formula  symmetry  system  method  result
indium phosphide  -  nitrogen–nitrogen complex (N_P–N_P)  hybrid DFT (HSE06)  binding energy for N_P⁰ + N_P⁰ -> (N_P-N_P)⁰ (positive means attraction) -0.12 eV
β-Si3N4  P63/m  Mg on Si's site next to Mg on Si's site  DFT (r2SCAN)  binding energy for Mg_Si⁻ + Mg_Si⁻ -> (Mg_Si-Mg_Si)²⁻ (positive means attraction) -0.17 eV; binding energy for Mg_Si²⁻ + Mg_Si⁻ -> (Mg_Si-Mg_Si)³⁻ (positive means attraction) -0.74 eV